SnHgAg₂Te₃S (Cm) was studied in r²SCAN with spin–orbit coupling, where its VB spin splitting equals 220 meV, its valence-band linear Rashba/Dresselhaus spin-splitting coefficient equals 2.3 eV Å, its spin-splitting energy ΔE (CB) equals 98 meV and its spin-splitting coefficient α for conduction electrons equals 2.2 eV Å.

Sc(NO₃)₃·5H₂O (P1̄) was studied in r²SCAN with spin–orbit coupling, where its VB spin splitting equals 0.00 meV, its valence-band linear Rashba/Dresselhaus spin-splitting coefficient equals 0.00 eV Å, its spin-splitting energy ΔE (CB) equals 0.00 meV and its spin-splitting coefficient α for conduction electrons equals 0.00 eV Å.

Within r²SCAN with spin–orbit coupling, C₁₄H₁₉NO₃S (P1̄) is found to have a VB spin splitting of 0.00 meV, a valence-band linear Rashba/Dresselhaus spin-splitting coefficient of 0.00 eV Å, a spin-splitting energy ΔE (CB) of 0.00 meV and a spin-splitting coefficient α for conduction electrons of 0.00 eV Å.

FrNbAs₂O₈ (C2/m) was studied in r²SCAN with spin–orbit coupling, where its VB spin splitting equals 0.00 meV, its valence-band linear Rashba/Dresselhaus spin-splitting coefficient equals 0.00 eV Å, its spin-splitting energy ΔE (CB) equals 0.00 meV and its spin-splitting coefficient α for conduction electrons equals 0.00 eV Å.